First-principles data

Cd2OSe [I-42d, no. 122] by r²SCAN => magnetic moment 0.00 μB/formula unit
Cs2LiDyBr6 [P4/mmm] by PBEsol (remark: another spin order may be lower) => magnetic moment 5.0 μB/formula unit
Sn2MoO7 [P-1, no. 2] by r²SCAN+rVV10 => magnetic moment 0.00 μB/formula unit
Ca2La3Ge3 [P63/mcm, no. 193] by r²SCAN => magnetic moment 0.00 μB/formula unit
YCuZn12 [Fm-3c, no. 226] by LDA => magnetic moment 0.00 μB/formula unit
BaCrP2O7 [P-1, no. 2] by r²SCAN+U => magnetic moment 0.00 μB/formula unit
CdAlSbTe [R3m] by HSE06 => magnetic moment 0.00 μB/formula unit
UPt2Si2 [P4/nmm, no. 129] by r²SCAN (remark: other calculations of this phase find no net moment) => magnetic moment 2.38 μB/formula unit